First-principles data

Compound, Symmetry, Method, Result
monoclinic NiMnCl₄, "P2/m, No. 10", DFT-HSE06, maximum absolute local magnetic moment on Mn (atomic-sphere integration) 4.48 μ_B; maximum absolute local magnetic moment on Ni (atomic-sphere integration) 1.70 μ_B; maximum absolute local magnetic moment on Cl (atomic-sphere integration) 0.12 μ_B
hexagonal Ca₃OsN₃, "P6₃/m, No. 176", DFT-HSE06, maximum absolute local magnetic moment on Os (atomic-sphere integration) 0.64 μ_B; maximum absolute local magnetic moment on N (atomic-sphere integration) 0.16 μ_B
MgMn5Br12, C2/m, DFT-HSE06, maximum absolute local magnetic moment on Mn (atomic-sphere integration) 4.57 μ_B
Li5FeBr8, Cmmm, DFT-HSE06, maximum absolute local magnetic moment on Fe (atomic-sphere integration) 4.08 μ_B; maximum absolute local magnetic moment on Br (atomic-sphere integration) 0.10 μ_B
monoclinic Sr₁₀Cu₅WMo₄O₃₀, "C2/m, No. 12", DFT-HSE06, maximum absolute local magnetic moment on Cu (atomic-sphere integration) 0.77 μ_B
Mn2GeO4, Pnma, DFT-HSE06, maximum absolute local magnetic moment on Mn (atomic-sphere integration) 4.27 μ_B
orthorhombic Rb₄P₃, "Cmcm, No. 63", DFT-HSE06, maximum absolute local magnetic moment on P (atomic-sphere integration) 0.14 μ_B
monoclinic CuUO₄ (copper uranate), "P2₁/c, No. 14", DFT-HSE06, maximum absolute local magnetic moment on Cu (atomic-sphere integration) 0.74 μ_B